First-principles data

Within r2SCAN, Ti3Nb2In3 (Immm, #71) is found to have a nearest neighbours (Ti–Nb) of 2.90 Å, a nearest neighbours (Ti–Ti) of 2.93 Å and a nearest neighbours (Ti–In) of 2.94 Å.